Computed values

compound  symmetry  case  method  remark  result
Hf4TiN4  I4/m  -  WC  -  N(E) within ~0.2 eV of E$_F$ 0.460 states/eV per atom
Co$_3$AsTe$_4$  I$\bar{4}$2m, No. 121  -  r²SCAN  doubtful: the run may have ended in a false, metastable or unconverged electronic or spin state  N(E) within ~0.2 eV of E$_F$ 0.910 states/eV per atom; spin polarization near the Fermi level -65.04 %; max. atomic spin moment m$_s$ 2.218 μB
Nb$_6$CuAsP  P$\bar{6}$, No. 174  -1.2% biaxial strain parallel to (0001)  vdW-DF-cx  -  N(E) within ~0.2 eV of E$_F$ 0.868 states/eV per atom
WPd$_2$  Immm, No. 71  +1% biaxial strain parallel to (001)  r2SCAN+D3(BJ)  -  N(E) within ~0.2 eV of E$_F$ 0.534 states/eV per atom; average v$_F$ 5.345 10⁵ m/s; energy difference ΔE with respect to the unstrained lattice 4.720 meV atom⁻¹; direction-averaged in-plane stress σ$_{ip}$ (positive for tension) 5.113 GPa
Pd$_2$In$_3$  P$\bar{3}$m1, No. 164  under uniaxial strain of -2% in the [11$\bar{2}$0] direction  TASK  -  N(E) within ~0.2 eV of E$_F$ 0.255 states/eV per atom
Sr$_2$ScAg$_3$  P4/mmm, No. 123  -  GGA-PBEsol  -  N(E) within ~0.2 eV of E$_F$ 0.784 states/eV per atom; Voigt–Reuss–Hill shear modulus 19.84 GPa; VRH-averaged elastic modulus E 52.00 GPa; C$_{11}$ 60.96 GPa; C$_{12}$ 40.48 GPa; C$_{13}$ 32.95 GPa
V$_2$GaC  P6$_3$/mmc, No. 194  -  MS-PBEl  -  N(E) within ~0.2 eV of E$_F$ 0.581 states/eV per atom
Ti3Rh2In3  P-62m  -  GGA-PBEsol  -  N(E) within ~0.2 eV of E$_F$ 0.604 states/eV per atom
Nb2WTiSi4  Pmm2  -  r2SCAN+SOC  -  N(E) within ~0.2 eV of E$_F$ 0.442 states/eV per atom
CoAl$_3$  Cmcm, No. 63  cell parameters taken from AgAl$_3$  BEEF-vdW  -  N(E) within ~0.2 eV of E$_F$ 0.622 states/eV per atom
SrPdSn$_2$Si  I4mm, No. 107  -  GGA-PBEsol  -  N(E) within ~0.2 eV of E$_F$ 0.311 states/eV per atom; Voigt–Reuss–Hill shear modulus 29.57 GPa; VRH-averaged elastic modulus E 78.29 GPa; C$_{11}$ 102.2 GPa; C$_{12}$ 55.29 GPa; C$_{13}$ 60.29 GPa
Ga$_2$Al$_3$O$_8$  C2/m, No. 12  (1 0 0) surface, 4.5 Å thin film  GGA-PBEsol  -  N(E) within ~0.2 eV of E$_F$ 0.727 states/eV per atom